## monoclinic Cu$_{2}$Fe$_{2}$Ge$_{4}$O$_{13}$ (space group P2$_{1}$/m, no. 11)
hybrid DFT (HSE06) results
high-frequency relative permittivity: 3.72
refractive index (RI): 1.93
refractive index anisotropy (Δn): 0.135
reflectance in the transparent region below the gap: 0.101
electronic part of the polarisability (α$_{el}$): 28.5 Å³ per formula unit